At the r2SCAN level, RuSbAs (Pmn21, orthorhombic) shows a shortest Ru–As bond length of 2.47 Å and a shortest Ru–Sb bond length of 2.64 Å.
At the r2SCAN+rVV10 level, Ce4C2Br5 (Immm, orthorhombic) shows a volume of 26 Å³ per atom.